Simulation summary

Zr2PbC [P63/mmc, no. 194] by DFT (PBEsol) => N(EF) divided by the mean N(E) on the fuller side 0.84, fuller-side mean DOS ⟨N(E)⟩ 0.52 per eV per atom